{"formula": "monoclinic AgIn5Se8", "sg": "C2", "xc": "r2SCAN+rVV10", "Ag 4d PDOS per atom integrated over occupied states": 9.8, "centre of gravity of the occupied Ag 4d states with respect to the top of the valence band [eV]": -2.99, "In 5s PDOS per atom integrated over occupied states": 1.0, "centre of gravity of the occupied In 5s states with respect to the top of the valence band [eV]": -6.27, "In 5p PDOS per atom integrated over occupied states": 1.6, "Se 4p PDOS per atom integrated over occupied states": 4.5}
{"formula": "orthorhombic Sc4S3", "sg": "Cmmm", "xc": "r2SCAN", "one-dimensional r.m.s. amplitude of vibration of scandium atoms at 0 K [Å]": 0.048, "one-dimensional r.m.s. amplitude of vibration of sulfur atoms at 0 K [Å]": 0.047}
{"formula": "3R-MoSe2", "xc": "r2SCAN+rVV10", "molybdenum electric field gradient (Vzz) [×10²¹ V/m²]": -7.05, "asymmetry parameter of the electric field gradient at Mo": 0.00, "magnitude of CQ(Mo) [MHz]": 3.75, "position of the highest-frequency peak in the molybdenum NQR spectrum [MHz]": 1.12}
{"formula": "double perovskite Sr2YSbO6", "case": "T = 600 K", "xc": "r2SCAN", "κ_lat [W/m-K]": 1.9, "lattice thermal conductivity κl in the absence of isotopic disorder [W/m-K]": 1.9, "lattice thermal conductivity including grain-boundary scattering (100 nm grains) [W/m-K]": 1.6, "lattice component of thermal diffusivity [mm²/s]": 0.69, "constant-volume volumetric heat capacity ρc_v [MJ/(m³ K)]": 2.77, "heat-capacity-weighted anharmonic linewidth-to-frequency ratio in percent": 5.6}
{"formula": "ε-In2S3", "case": "Zn-on-In substitution", "xc": "r2SCAN with HSE06 band edges", "(-/3+) thermodynamic transition level above the valence band edge [eV]": 0.67, "(-/3+) thermodynamic transition level below the conduction band edge [eV]": 0.72}
{"formula": "AuBi2As", "sg": "R-3m", "xc": "r2SCAN+rVV10", "electronic density of states at the Fermi level N(EF) [per eV per atom]": 0.43}
{"formula": "hexagonal HoH3", "xc": "r2SCAN + SOC", "remark": "The undoped crystal's own electrons and holes change the coefficient by 10 μV/K or more up to 10¹⁹ per cm³ at 300 K, up to 10¹⁹ at 600 K and up to 10²⁰ at 900 K, and the second set's often at heavier doping and lower temperature too. Those values hang on the gap, and on giving electrons and holes the same relaxation time. r2SCAN usually makes a gap too narrow. In the DFT code and without spin-orbit coupling, HSE06 gives these bands a gap of 0.18 eV", "intrinsic a-axis conductivity per unit relaxation time (σa/τ) at T = 300 K [×10¹⁸ per Ω m s]": 1.6, "intrinsic a-axis conductivity per unit relaxation time (σa/τ) at T = 600 K [×10¹⁸ per Ω m s]": 3.3, "intrinsic a-axis conductivity per unit relaxation time (σa/τ) at T = 900 K [×10¹⁸ per Ω m s]": 5.2, "intrinsic σ/τ along c at 300 K [×10¹⁸ per Ω m s]": 1.6, "intrinsic σ/τ along c at 600 K [×10¹⁸ per Ω m s]": 3.4, "intrinsic σ/τ along c at 900 K [×10¹⁸ per Ω m s]": 5.2}
{"formula": "hexagonal ScCoZn", "sg": "P-62m", "xc": "r2SCAN", "shortest Co–Zn distance [Å]": 2.46, "shortest Sc–Co distance [Å]": 2.70}
{"formula": "CsKRb2Br4F4", "sg": "Amm2", "xc": "HSE06", "remark": "doubtful: it includes the strain energy of another functional's geometry", "ΔH_mix relative to CsRbBr2F2 (I4mm) and KRbBr2F2 (I4mm) [meV atom⁻¹]": 6.936}
{"formula": "rhombohedral Au3C", "sg": "R-3m", "xc": "PBEsol", "formation enthalpy [eV per atom]": 0.9}
{"formula": "monoclinic La2Ta2O7F2", "sg": "C2/m", "xc": "r2SCAN", "band center of the strongest IR absorption [cm-1]": 178, "highest infrared intensity among the vibrational modes [km/mol]": 3723, "ΣI_IR [km/mol]": 16830, "largest ωLO among the polar modes [cm-1]": 965}
{"formula": "Cu2Ga2SeS3", "sg": "C2", "xc": "r2SCAN", "remark": "signs depend on the cell's orientation", "e14 [C m⁻²]": 0.02, "e16 [C m⁻²]": -0.03, "e21 [C m⁻²]": 0.00, "e22 [C m⁻²]": 0.04, "e23 [C m⁻²]": 0.11, "e25 [C m⁻²]": 0.02}
{"formula": "monoclinic GeIrO4", "sg": "P2/m", "xc": "r2SCAN", "formation enthalpy [eV per atom]": -1.2}
{"formula": "tetragonal Rh4PdBe5", "sg": "P4/mmm", "xc": "r2SCAN", "σ_abs/V for a small spherical nanoparticle in water at λ = 400–700 nm [μm²/μm³]": 23, "σ_abs/V for a small spherical nanoparticle in water at λ = 700–1350 nm [μm²/μm³]": 3.8}
{"formula": "monoclinic C18H8N4Te2", "sg": "C2/m", "case": "biaxially strained by +2% in the (001) plane, cell otherwise fixed", "xc": "HISS", "calculated band gap Eg [eV]": 0.0}
{"formula": "hexagonal MgZnO2", "sg": "P-6m2", "case": "+0.8% uniaxial strain parallel to [1-100]", "xc": "PET-MAD-S 1.6 (machine-learned potential)", "strain energy per atom [meV atom⁻¹]": 0.162, "uniaxial stress σ (positive in tension) [GPa]": 0.710}